Simulation summary

GaMnPt2 in Fm-3m by OFR2 => unit cell volume 232.3 Å³, number of atoms in the cell 16
MoO5Zr in C2/c by HSE06 hybrid DFT (remark: doubtful: it relaxed to a cell whose proportions differ from the given one's by over 8%) => cell volume (Z = 4) 488.5 Å³
HfY3Zn4 in P4/mmm by r2SCAN+SOC => cell volume (Z = 1) 169.7 Å³
C4NbTi7 in R3m by DFT-LDA => volume of the unit cell (hexagonal axes, 36 atoms) 461.5 Å³